Simulation summary

formula & space group & system & theory & electronic specific-heat coefficient γ [mJ/(mol K²)] \\
\hline
NiBiSe & P213 & (001) surface, 9.2 Å film & PBEsol+DMFT & 5.805 \\
intermetallic MoIr5 & Cmmm & 16 GPa & PBEsol+DMFT & 10.476 \\
intermetallic WCrFeAl & F-43m & - & PBEsol+DMFT & 17.364 \\
iron platinum silicide (Fe3Pt4Si) & I4/mmm & cell parameters taken from Fe3Co4Si & PBEsol+DMFT & 134.00 \\